Simulation summary

FrMgSb [Pnma]
functional: r²SCAN
magnetic moment: 0.00 μB per formula unit

B2 NiGa [Pm-3m]
functional: GGA-PBEsol
magnetic moment: 0.00 μB per formula unit

K₂Sn₂O₃ [I2₁3, #199]
functional: r²SCAN
total spin moment per formula unit: 0.00 μB

LiTlO2 [Pna21]
functional: GGA-PBE
net magnetic moment: 0.00 μB per formula unit

Sc8RhGa2 [C2/m]
functional: r²SCAN
total magnetic moment: 0.00 μB/formula unit

Li₄P₂O₈·4H₂O [P2₁/c, #14]
functional: r²SCAN+rVV10
magnetic moment: 0.00 μB/formula unit

Pu2Pt2Pb [P4/mbm]
functional: PBEsol+SOC
remark: another spin order may be lower
net moment: 9.21 μB/formula unit

ZnNiSnO₄ [Imma, #74]
functional: r²SCAN+U
magnetic moment: 0.00 μB/formula unit

Na₂PdH₃ [Cmmm, #65]
functional: r²SCANh
total spin moment: 0.00 μB per formula unit

ZrNbSb [I4/mmm, #139]
functional: r²SCAN
magnetic moment per formula unit: 0.00 μB

trizinc dinitride [P3̄m1, #164]
functional: r²SCAN
net moment: 0.00 μB/formula unit

Co2Pt3 [I4/mmm]
functional: HSE
net moment m per formula unit: 5.32 μ_B

post-spinel manganomanganic oxide
functional: r²SCAN+U
net magnetic moment: 0.00 μB/formula unit

HfNb₃C₄ [Cmmm, #65]
functional: r²SCAN
total magnetic moment: 0.00 μB per formula unit

BaCaPCl [R3m, #160]
functional: r²SCAN+rVV10
total magnetic moment per formula unit: 0.00 μB

Na₂TiO₃ [Cc, #9]
functional: HSE
magnetic moment per formula unit: 0.00 μB

CsBrF [P4/mmm, #123]
functional: rev-vdW-DF2
magnetic moment per formula unit: 0.00 μB

W₃VCrN₅ [R3m, #160]
functional: HSE
remark: not the ground state
net moment m per formula unit: 4.93 μ_B

tau-manganese aluminum [P4/mmm, #123]
functional: GGA-PBE
remark: other calculations of this phase find no net moment
net moment: 2.35 μB/formula unit

GeSbSe₄ [C2/m, #12]
functional: r²SCAN+rVV10
net moment m per formula unit: 0.00 μ_B

V2Te3 [R-3]
functional: HSE
remark: not the ground state; doubtful: the cell isn't fully relaxed
total magnetic moment: 4.20 μB/formula unit

SrVI6 [R3]
functional: r²SCAN+rVV10
magnetic moment: 1.00 μB per formula unit

CsNaIn₂Te₄ [I422, #97]
functional: r²SCAN+rVV10
magnetic moment: 0.00 μB/formula unit

FeTi2S4 [Fd-3m]
functional: r²SCAN
net moment m per formula unit: 2.00 μ_B